According to r2SCAN, tetragonal strontium gallate (I-4, #82) has a magnetic moment per formula unit of 0.00 μB.